Crystal	Symmetry	Method	Formation energy [eV per atom]	expt.
ZnS	P6_3/mmc, No. 194	GGA-PBEsol	-0.56	ZnS (sphalerite, F-43m): formation enthalpy = -202.92 kJ/mol (298.15 K)
CoRu7	P-6m2, No. 187	r²SCAN	0.08	-